Ga0.4375In0.5625As–In0.9375Al0.0625As0.5P0.5 heterointerface, pseudomorphic on InP(001); HSE06 with spin–orbit coupling; Ec(In0.9375Al0.0625As0.5P0.5) - Ec(In0.5625Ga0.4375As) 0.178 eV; Ev(In0.5625Ga0.4375As) - Ev(In0.9375Al0.0625As0.5P0.5) 0.193 eV; theoretical Eg(In0.5625Ga0.4375As) 0.601 eV; theoretical Eg(In0.9375Al0.0625As0.5P0.5) 0.972 eV
In0.75Al0.1875Ga0.0625As–In0.6875Al0.3125As0.75Sb0.25 heterointerface, pseudomorphic on In0.875Al0.125As(001); HSE06 with spin–orbit coupling; Ec(In0.6875Al0.3125As0.75Sb0.25) - Ec(In0.75Al0.1875Ga0.0625As) 0.235 eV; Ev(In0.75Al0.1875Ga0.0625As) - Ev(In0.6875Al0.3125As0.75Sb0.25) -0.216 eV; theoretical Eg(In0.75Al0.1875Ga0.0625As) 0.651 eV; theoretical Eg(In0.6875Al0.3125As0.75Sb0.25) 0.670 eV
Ga0.5In0.5As–In0.5Al0.5As0.75P0.25 heterointerface, pseudomorphic on InP(001); HSE06 with spin–orbit coupling; Ec(In0.5Al0.5As0.75P0.25) - Ec(In0.5Ga0.5As) 0.599 eV; Ev(In0.5Ga0.5As) - Ev(In0.5Al0.5As0.75P0.25) 0.338 eV; theoretical Eg(In0.5Ga0.5As) 0.652 eV; theoretical Eg(In0.5Al0.5As0.75P0.25) 1.59 eV
Al0.875Ga0.125Sb/InAs0.75Sb0.25 on GaSb(001); HSE06 with spin–orbit coupling; Ec(InAs0.75Sb0.25) - Ec(Al0.875Ga0.125Sb) -1.308 eV; Ev(Al0.875Ga0.125Sb) - Ev(InAs0.75Sb0.25) -0.027 eV; theoretical Eg(Al0.875Ga0.125Sb) 1.394 eV; theoretical Eg(InAs0.75Sb0.25) 0.059 eV
In0.3125Al0.625Ga0.0625P–Al0.875In0.125As heterointerface, pseudomorphic on In0.375Ga0.625P(001); HSE06 with spin–orbit coupling; Ec(In0.125Al0.875As) - Ec(In0.3125Al0.625Ga0.0625P) 0.0506 eV; Ev(In0.3125Al0.625Ga0.0625P) - Ev(In0.125Al0.875As) -0.440 eV; theoretical Eg(In0.3125Al0.625Ga0.0625P) 2.19 eV; theoretical Eg(In0.125Al0.875As) 1.80 eV
ZnTe0.375Se0.625–Zn0.4375Cd0.1875Mg0.375Se0.75Te0.25 heterointerface, pseudomorphic on InP(001); HSE06 with spin–orbit coupling; Ec(Zn0.4375Cd0.1875Mg0.375Se0.75Te0.25) - Ec(ZnSe0.625Te0.375) -0.117 eV; Ev(ZnSe0.625Te0.375) - Ev(Zn0.4375Cd0.1875Mg0.375Se0.75Te0.25) 0.367 eV; theoretical Eg(ZnSe0.625Te0.375) 1.838 eV; theoretical Eg(Zn0.4375Cd0.1875Mg0.375Se0.75Te0.25) 2.088 eV
Al0.6875Ga0.3125P/Al0.875Ga0.125P on Al0.75Ga0.25P(001); HSE06 with spin–orbit coupling; Ec(Al0.875Ga0.125P) - Ec(Al0.6875Ga0.3125P) -0.109 eV; Ev(Al0.6875Ga0.3125P) - Ev(Al0.875Ga0.125P) 0.113 eV; theoretical Eg(Al0.6875Ga0.3125P) 2.234 eV; theoretical Eg(Al0.875Ga0.125P) 2.239 eV
AlSb0.9375As0.0625–Ga0.6875Al0.3125Sb heterointerface, pseudomorphic on GaSb(001); HSE06 with spin–orbit coupling; Ec(Al0.3125Ga0.6875Sb) - Ec(AlAs0.0625Sb0.9375) -0.168 eV; Ev(AlAs0.0625Sb0.9375) - Ev(Al0.3125Ga0.6875Sb) -0.350 eV; theoretical Eg(AlAs0.0625Sb0.9375) 1.502 eV; theoretical Eg(Al0.3125Ga0.6875Sb) 0.984 eV